First-principles data

PBEsol+DMFT run on Ti₂Cr₂AlC₃ MAX phase finished: linear specific heat coefficient γ = 17.360 mJ/(mol K²)
r²SCAN run on tetragonal Au₆ZnIn in #123 finished: energy above hull (E_hull) = 32 meV atom⁻¹, E_coh = 3.16 eV/atom, DOS at E_F = 0.32 per eV per atom, unrenormalised electronic heat capacity coefficient = 6.08 mJ/(mol K²), mass per unit volume = 16.11 g/cc, SOC-corrected formation energy = -0.117 eV/atom
r²SCAN run on tetragonal CaNiGa₆ in #123 finished: energy above hull (E_hull) = 3 meV atom⁻¹, E_coh = 3.37 eV/atom, DOS at E_F = 0.25 per eV per atom, unrenormalised electronic heat capacity coefficient = 4.64 mJ/(mol K²), mass per unit volume = 6.09 g/cc
r²SCAN run on Co2NiPt in P4/mmm finished: energy above hull (E_hull) = 16 meV atom⁻¹, E_coh = 5.05 eV/atom, DOS at E_F = 0.67 per eV per atom, unrenormalised electronic heat capacity coefficient = 6.28 mJ/(mol K²), mass per unit volume = 12.81 g/cc, SOC-corrected formation energy = -0.098 eV/atom
r²SCAN run on tetragonal SrPd₂SnP in #129 finished: energy above hull (E_hull) = 57 meV atom⁻¹, E_coh = 4.14 eV/atom, DOS at E_F = 0.47 per eV per atom, unrenormalised electronic heat capacity coefficient = 5.55 mJ/(mol K²), mass per unit volume = 7.39 g/cc, SOC-corrected formation energy = -0.812 eV/atom
r²SCAN run on monoclinic Ca₂TiIrO₆ in #14 finished: energy above hull (E_hull) = 23 meV atom⁻¹, E_coh = 5.95 eV/atom, DOS at E_F = 0.39 per eV per atom, unrenormalised electronic heat capacity coefficient = 9.1 mJ/(mol K²), mass per unit volume = 6.12 g/cc, SOC-corrected formation energy = -2.668 eV/atom
r²SCAN run on monoclinic Gd₁₁Y₅O₂₄ in #5 finished: heat capacity at 50 K and constant volume = 136 J/(mol K), heat capacity at 100 K and constant volume = 360 J/(mol K), heat capacity at 200 K and constant volume = 680 J/(mol K), heat capacity at 298 K and constant volume = 824 J/(mol K), heat capacity at 600 K and constant volume = 948 J/(mol K), heat capacity at 1000 K and constant volume = 980 J/(mol K)
r²SCAN run on monoclinic Zr₄Mo₂C₃P₃ in #15 finished: energy above hull (E_hull) = 54 meV atom⁻¹, E_coh = 6.53 eV/atom, DOS at E_F = 0.29 per eV per atom, unrenormalised electronic heat capacity coefficient = 8.2 mJ/(mol K²), mass per unit volume = 6.53 g/cc